Simulation summary

Ti4Ag (I4/mmm, No. 139); r²SCAN+D3(BJ); density of states within about 0.4 eV of the Fermi level 1.087 states/eV per atom
ordered W1.5Mo1.5AlC2 (P-3m1, No. 164); SOGGA; density of states within about 0.4 eV of the Fermi level 0.660 states/eV per atom
Ba2Sr2Zn (I4/mmm); DFT-HSE06; density of states within about 0.4 eV of the Fermi level 0.965 states/eV per atom
Ba2YAg3Bi4 (P-4m2), neutral Ba vacancy, 30-atom cell; DFT-r2SCAN; density of states within about 0.4 eV of the Fermi level 0.288 states/eV per atom
TiWAl10 (P312, No. 149), +0.5% biaxial strain in the (0001) plane; DFT-PBEsol; density of states within about 0.4 eV of the Fermi level 0.502 states/eV per atom; spin polarisation near the Fermi level -4.41 %; energy relative to the unstrained cell 0.606 meV/atom; mean in-plane stress, positive in tension 1.166 GPa
Sb6AlN3As4 (R3m); rMS-RPBEl; density of states within about 0.4 eV of the Fermi level 0.245 states/eV per atom
LaRh2PdB (P4/mmm); LAK; density of states within about 0.4 eV of the Fermi level 0.208 states/eV per atom
PtAuNiGa (P4/nmm), 1 + 1 superlattice; HSE03; density of states within about 0.4 eV of the Fermi level 0.372 states/eV per atom
titanium trialuminide (I4/mmm, No. 139), Pt on the Al site (site 4 of 5), 8.33% Pt; DFT-HSE06; density of states within about 0.4 eV of the Fermi level 0.377 states/eV per atom
Pb2HfNbO6 (P4/mmm, No. 123), P4/mmm order with 33% unlike pairs; DFT-r2SCAN; density of states within about 0.4 eV of the Fermi level 0.343 states/eV per atom; energy relative to the Fm-3m order -7.263 meV/atom
NiCu5In2 (P4/mmm, No. 123), neutral In vacancy (next to 12 Cu), 32-atom cell; HSEsol; density of states within about 0.4 eV of the Fermi level 0.288 states/eV per atom
LiIrBi2O6 (R3, No. 146), Ge on the Bi site (site 2 of 2), 1 in 6; rMS-RPBEl; density of states within about 0.4 eV of the Fermi level 0.397 states/eV per atom
ZnYAl4 (P-3m1, No. 164), on the lattice of MgYAl4; HSE12s; density of states within about 0.4 eV of the Fermi level 0.407 states/eV per atom
Ba3Ir4In4 (I-42m, No. 121), neutral N in an interstitial position, 33-atom cell; DFT-HSE06; density of states within about 0.4 eV of the Fermi level 0.520 states/eV per atom
Ti4Bi3Sb (R3, No. 146); HSE12s; density of states within about 0.4 eV of the Fermi level 0.473 states/eV per atom; energy of mixing from TiBi and TiSb in the P213 structure 5.007 meV/atom
La6AlBi (P4/mmm, No. 123); DFT-r2SCAN; density of states within about 0.4 eV of the Fermi level 1.182 states/eV per atom
Ta5VSn2 (P-4m2); DFT-r2SCAN; density of states within about 0.4 eV of the Fermi level 1.012 states/eV per atom
hafnium digermanide (C2/c, No. 15), Ga on the Ge site (6-fold site), 1 in 20; DFT-r2SCAN; density of states within about 0.4 eV of the Fermi level 0.233 states/eV per atom
LaCoGe (P4/nmm, No. 129), spins alternating (100) planes; vdW-DF-cx; density of states within about 0.4 eV of the Fermi level 0.889 states/eV per atom; largest spin moment on one atom 0.000 μB
Hf5Zn (P4/mmm, No. 123); HSE03; density of states within about 0.4 eV of the Fermi level 0.879 states/eV per atom
Ba3Sr3Zn2CdGa3 (Imm2); AM05; density of states within about 0.4 eV of the Fermi level 0.704 states/eV per atom
Ag5In (R3m, No. 160); DFT-HSE06 (remark: doubtful); density of states within about 0.4 eV of the Fermi level 0.214 states/eV per atom
KNaNbCl2Br4 (Cm, No. 8), 1 + 1 superlattice; MVS; density of states within about 0.4 eV of the Fermi level 0.814 states/eV per atom
AgIn3 (Pm-3m, No. 221); DFT (LDA) (remark: doubtful); density of states within about 0.4 eV of the Fermi level 0.415 states/eV per atom
NiPdIn2 (Pmm2), -0.5% biaxial strain in the (001) plane; DFT-PBEsol; density of states within about 0.4 eV of the Fermi level 0.411 states/eV per atom; energy relative to the unstrained cell 0.499 meV/atom; mean in-plane stress, positive in tension -1.041 GPa
Ni7AgB4 (Amm2), far pair; DFT-HSE06; density of states within about 0.4 eV of the Fermi level 0.337 states/eV per atom
MnWV4 (I-4m2, No. 119); SCAN; density of states within about 0.4 eV of the Fermi level 0.840 states/eV per atom; spin polarisation near the Fermi level 35.85 %; largest spin moment on one atom 3.487 μB
Sc3RhPt3 (R-3, No. 148); HSE12s; density of states within about 0.4 eV of the Fermi level 0.380 states/eV per atom
Ta5W5Mo2 (C2/m, No. 12), neutral Ta vacancy (next to 2 Mo, 2 Ta and 4 W), 36-atom cell; DFT-r2SCAN; density of states within about 0.4 eV of the Fermi level 0.614 states/eV per atom
Au2NiRhO4 (R-3m, No. 166), 1 + 1 superlattice; optB88-vdW; density of states within about 0.4 eV of the Fermi level 0.351 states/eV per atom; spin polarisation near the Fermi level 43.00 %; largest spin moment on one atom 0.809 μB
FeCo2 (R3m, No. 160), Mn on the Co site (16-fold site), 1 in 16; DFT-PBEsol; density of states within about 0.4 eV of the Fermi level 1.140 states/eV per atom; spin polarisation near the Fermi level -40.70 %; net spin moment of the cell 44.77 μB; largest spin moment on one atom 3.227 μB
Ca2Pt3PdGe4 (P-4m2, No. 115), neutral Ca vacancy, 30-atom cell; HSE03; density of states within about 0.4 eV of the Fermi level 0.414 states/eV per atom